DFT results

We ran r²SCAN on Sr2Zn5Ga3 [P4mm] and found that its unit cell volume is 201.0 Å³ and its number of formula units Z is 1.
When rocksalt vanadium carbide is calculated with PBE, the unit cell volume (Z = 4) is 71.88 Å³.
We ran LDA on ZrSnSe4 [P2/m] and found that its cell volume V (Z = 1) is 145.6 Å³.
When Fe13Sn3 [Pm-3m] is calculated with r²SCAN, the unit cell volume (16 atoms) is 213.6 Å³.
When La2LuScGa4 [P4/mmm] is calculated with PBEsol, the volume of the unit cell (Z = 1) is 178.0 Å³.
We ran r²SCAN on Cd3ZnSSe3 [P3m1] and found that its unit cell volume is 211.9 Å³ and its number of atoms in the cell is 8.
When RbFeO6Cl [P312] is calculated with r²SCAN, the cell volume (Z = 1) is 121.7 Å³.
When cubic cadmium sulfide [F-43m] is calculated with PBEsol, the cell volume is 198.6 Å³ and the number of formula units Z is 4.
We ran HSE06 on LaY3Si4 [Cm] and found that its unit cell volume is 724.3 Å³, its number of atoms in the cell is 32 and its volume per atom is 22.63 Å³.
When Na3Sr3TcO8 [R-3m] is calculated with r²SCAN, the unit-cell volume (hexagonal axes) is 698.4 Å³ and the number of atoms in the cell is 45.
We ran HSEsol on NbFeSb (niobium iron antimonide) [F-43m] and found that its unit cell volume (12 atoms) is 199.0 Å³.
When TlSe-type In0.5Ga0.5Te [I4/mcm] is calculated with optB86b-vdW, the unit cell volume (16 atoms) is 475.1 Å³ and the volume per atom is 29.69 Å³.